DFT results

* tetragonal Zr2CoN2 (space group I4/mmm, #139): PBEsol+DMFT Sommerfeld constant 9.765 mJ/(mol K²)
* rhombohedral Ti3W3Au2 (space group R32, #155): PBEsol+DMFT (remark: doubtful: differences from other cells or methods may come from unequal k-meshes, smearings or other settings) Sommerfeld constant 20.832 mJ/(mol K²)
* tetragonal Ba2MgZn4Ge3 (space group P-4m2, #115): r2SCAN distance to the convex hull 62 meV atom⁻¹, cohesive energy 2.73 eV atom⁻¹, density of states at the Fermi level 0.28 per eV per atom, bare electronic specific heat coefficient γ 6.6 mJ/(mol K²), density 5.82 g/cm^3
* tetragonal Li2Mg2IrAuIn2 (space group P-4m2, #115): r2SCAN distance to the convex hull 0.0 meV atom⁻¹, cohesive energy 3.22 eV atom⁻¹, density of states at the Fermi level 0.35 per eV per atom, bare electronic specific heat coefficient γ 6.56 mJ/(mol K²), density 8.25 g/cm^3, formation energy with SOC -0.486 eV atom⁻¹
* tetragonal MgNi2Al (space group P4/mmm, #123): PBEsol+DMFT Sommerfeld constant 5.616 mJ/(mol K²)
* orthorhombic K2LaCl5 (space group Pnma, #62): r2SCAN+rVV10 vibrational entropy S_vib at T = 50 K 41.6 J/(mol K), vibrational entropy S_vib at T = 100 K 118.4 J/(mol K), vibrational entropy S_vib at T = 200 K 234.4 J/(mol K), vibrational entropy S_vib at T = 298 K 308.8 J/(mol K), vibrational entropy S_vib at T = 600 K 445.6 J/(mol K), vibrational entropy S_vib at T = 1000 K 546.4 J/(mol K)
* tetragonal BaSrMo2O8 (space group I-4m2, #119): r2SCAN vibrational entropy S_vib at T = 50 K 38 J/(mol K), vibrational entropy S_vib at T = 100 K 108 J/(mol K), vibrational entropy S_vib at T = 200 K 224 J/(mol K), vibrational entropy S_vib at T = 298 K 310 J/(mol K), vibrational entropy S_vib at T = 600 K 488 J/(mol K), vibrational entropy S_vib at T = 1000 K 632 J/(mol K)
* CuTi2P3 (space group P-4m2): PBEsol+DMFT Sommerfeld constant 8.418 mJ/(mol K²)
* tetragonal La4Pd12P (space group I4mm, #107): r2SCAN distance to the convex hull 0.0 meV atom⁻¹, cohesive energy 4.89 eV atom⁻¹, density of states at the Fermi level 0.22 per eV per atom, bare electronic specific heat coefficient γ 8.8 mJ/(mol K²), density 9.85 g/cm^3
* orthorhombic Zr3ZnN (space group Cmcm, #63): PET-MAD corrected by r2SCAN, by thermodynamic integration enthalpy of fusion from a DFT-corrected potential 148.5 kJ/mol, volume change on fusion from a machine-learning potential with DFT corrections 5.4 %, melting point 2063 K
* orthorhombic Cr6RuRh5 (space group Immm, #71): r2SCAN cohesive energy 4.63 eV atom⁻¹, density of states at the Fermi level 1.05 per eV per atom, bare electronic specific heat coefficient γ 29.8 mJ/(mol K²), density 9.46 g/cm^3
* Cu3Al (Cu → Au substitution at 4 of 18 Cu sites): r2SCAN volume change vs. the unreacted elements -3.44 %, energy of formation ΔEf -0.225 eV/atom, energy relative to competing phases -0.0090 eV/atom